Calculated properties

According to DFT-HSE06, monoclinic CaLa2HfO6 (010) (space group P2_1/c) (film 11.9 angstroms in thickness) has a conduction band minimum below the vacuum level of 1.68 eV. According to r2SCAN+rVV10, rhombohedral Ti2Mo3 (space group R-3m) has a mean density of states in a window of roughly ±0.4 eV centred on EF of 0.969 states/eV per atom. At the r2SCAN+rVV10 level, trigonal RbSrDyCl6 (space group P-31c) (remark: 4f levels left out) shows a convex hull distance ΔE_hull of 53 meV per atom and a ρ of 3.01 g/cm^3. At the PET-MAD-S 1.6 (machine-learned potential) level, monoclinic Sc6As4TeS (space group C2/m) shows an average volume per atom of 20.8 Å^3/atom.